Ca4O2SeTe (space group Amm2) was studied in r²SCAN, where its cell volume V (16 atoms) equals 364.4 Å³. Within PBEsol, Al7Ru (space group Cmmm) is found to have a conventional cell volume of 240.8 Å³, a number of atoms in the cell of 16 and a volume per atom of 15.05 Å³. O3Rb2Te (space group C2/m) was studied in r²SCAN, where its unit cell volume (Z = 4) equals 561.8 Å³. spinel N4Zr3 was studied in r²SCAN, where its volume of the conventional unit cell equals 763.1 Å³ and its number of formula units Z equals 8.